Ti3Zn2Ga4 in No. 12; r²SCAN; convex hull distance ΔE_hull 66 meV per atom; cohesive energy 3.54 eV per atom; N(E_F) 0.33 per eV per atom; bare Sommerfeld coefficient 6.93 mJ/(mol K²); crystal density 6.72 g/cm³
CaIrCoSi2 in F222, I-4m2 order; PBEsol+DMFT; electronic heat capacity coefficient 4.275 mJ/(mol K²)
Co0.42Fe0.39B0.1P0.09 amorphous alloy; r²SCAN (remark: a learned potential made the glass); vibrational entropy S_vib at 300 K 3.22 k_B per atom; zero-point energy 44.0 meV per atom
SrNb2O4 in No. 57; first-order quasi-harmonic phonons in HSE06 (with r2SCAN's k-mesh correction); HSE06 direction-averaged linear CTE at 300 K 6.1 ×10⁻⁶ K⁻¹; linear expansion coefficient α averaged over 300–1000 K with the HSE06 hybrid functional 7.3 ×10⁻⁶ K⁻¹; HSE06 Grüneisen parameter γ at 300 K 1.23; rate of pressure rise with temperature at constant volume (HSE06, 300 K) 2.90 MPa/K; Reuss bulk modulus B_R at 300 K (HSE06) 157.7 GPa; HSE06 isobaric heat capacity at 300 K 133.0 J/(mol K)
NaSr3BiO6 in R-3c; r²SCAN; S_vib(50 K) 21 J/(mol K); S_vib(100 K) 78 J/(mol K); S_vib(200 K) 191 J/(mol K); S_vib(298 K) 278 J/(mol K); S_vib(600 K) 454 J/(mol K); S_vib(1000 K) 591 J/(mol K)
RhAsS (010) in No. 31, 9.4 Å film; PBEsol+DMFT; electronic heat capacity coefficient 2.106 mJ/(mol K²)
Ta5Co in No. 12; r²SCAN; convex hull distance ΔE_hull 60 meV per atom; cohesive energy 7.45 eV per atom; N(E_F) 0.68 per eV per atom; bare Sommerfeld coefficient 9.60 mJ/(mol K²); crystal density 15.81 g/cm³; formation energy E_f calculated with spin–orbit coupling (SOC) -0.038 eV per atom
Y3In5O12 in No. 230; r²SCAN; heat capacity at 50 K and constant volume 78 J/(mol K); heat capacity at 100 K and constant volume 192 J/(mol K); heat capacity at 200 K and constant volume 332 J/(mol K); heat capacity at 298 K and constant volume 402 J/(mol K); heat capacity at 600 K and constant volume 470 J/(mol K); heat capacity at 1000 K and constant volume 488 J/(mol K)
NiIr in No. 12; r²SCAN; convex hull distance ΔE_hull 52 meV per atom; cohesive energy 5.86 eV per atom; N(E_F) 1.01 per eV per atom; bare Sommerfeld coefficient 4.76 mJ/(mol K²); crystal density 16.64 g/cm³; formation energy E_f calculated with spin–orbit coupling (SOC) 0.019 eV per atom
Th3Pd2Si4 in No. 12; r2SCAN, harmonic, at constant volume; harmonic vibrational heat capacity at 298 K calculated with r2SCAN 207.0 J/(mol K)
Ca2ZnMoO6 in No. 146; r²SCAN; heat capacity at 50 K and constant volume 31 J/(mol K); heat capacity at 100 K and constant volume 87 J/(mol K); heat capacity at 200 K and constant volume 161 J/(mol K); heat capacity at 298 K and constant volume 197 J/(mol K); heat capacity at 600 K and constant volume 233 J/(mol K); heat capacity at 1000 K and constant volume 243 J/(mol K)
RuAl (ruthenium aluminide) in No. 123; PBEsol; isotropically averaged linear thermal expansion coefficient (TEC) at 300 K 7.848 ×10⁻⁶ K⁻¹; mode-averaged Grüneisen parameter at T = 300 K 1.822; C_P(T = 300 K) 45.88 J/(mol K); S_298.15 51.00 J/(mol K)
LaNiBN in P4/nmm; r²SCAN; heat capacity at 50 K and constant volume 14.8 J/(mol K); heat capacity at 100 K and constant volume 39.6 J/(mol K); heat capacity at 200 K and constant volume 68.0 J/(mol K); heat capacity at 298 K and constant volume 80.8 J/(mol K); heat capacity at 600 K and constant volume 93.2 J/(mol K); heat capacity at 1000 K and constant volume 97.2 J/(mol K)
amorphous Si61Sr39 oxide; r2SCAN+rVV10 (remark: a learned potential made the glass); vibrational entropy S_vib at 300 K 2.21 k_B per atom; zero-point energy 86.5 meV per atom
a-Zr–Ta–N (50 at.% Zr, 10 at.% Ta and 40 at.% N); r²SCAN (remark: a learned potential made the glass; some cells are partly ordered); N(E_F) 0.43 per eV per atom; bare band specific-heat coefficient γ_b 1.2 ×10⁻⁴ k_B/K per atom
amorphous Ge49In19Te32; r2SCAN+rVV10 (remark: a learned potential made the glass); vibrational entropy S_vib at 300 K 5.20 k_B per atom; zero-point energy 23.4 meV per atom
MgMnP in No. 62; r²SCAN; convex hull distance ΔE_hull 65 meV per atom; cohesive energy 3.35 eV per atom; N(E_F) 0.32 per eV per atom; bare Sommerfeld coefficient 2.25 mJ/(mol K²); crystal density 3.99 g/cm³
NbCu5 in F-43m, at 6 GPa; PBEsol+DMFT; electronic heat capacity coefficient 6.342 mJ/(mol K²)
Sc6PtAu5 in No. 71; r²SCAN; convex hull distance ΔE_hull 6 meV per atom; cohesive energy 4.84 eV per atom; N(E_F) 0.58 per eV per atom; bare Sommerfeld coefficient 16.4 mJ/(mol K²); crystal density 10.51 g/cm³; formation energy E_f calculated with spin–orbit coupling (SOC) -0.954 eV per atom
Ni2Cu in P-3m1; r²SCAN; convex hull distance ΔE_hull 37 meV per atom; cohesive energy 4.36 eV per atom; N(E_F) 1.13 per eV per atom; bare Sommerfeld coefficient 8.01 mJ/(mol K²); crystal density 9.29 g/cm³
Pd4S (tetrapalladium sulfide) in No. 114; r²SCAN; heat capacity per unit mass at 300 K 0.273 kJ/(kg K); molar electronic heat capacity C_e 2.0 J/(mol K)
TaNiAl2 in No. 123; PBEsol+DMFT; electronic heat capacity coefficient 4.784 mJ/(mol K²)
Mg3Ti3In2 in No. 38; r²SCAN; convex hull distance ΔE_hull 48 meV per atom; cohesive energy 3.11 eV per atom; N(E_F) 0.37 per eV per atom; bare Sommerfeld coefficient 6.96 mJ/(mol K²); crystal density 4.67 g/cm³
YFeW2O8 in No. 2; r2SCAN+U; heat capacity at 50 K and constant volume 38 J/(mol K); heat capacity at 100 K and constant volume 98 J/(mol K); heat capacity at 200 K and constant volume 181 J/(mol K); heat capacity at 298 K and constant volume 227 J/(mol K); heat capacity at 600 K and constant volume 276 J/(mol K); heat capacity at 1000 K and constant volume 290 J/(mol K)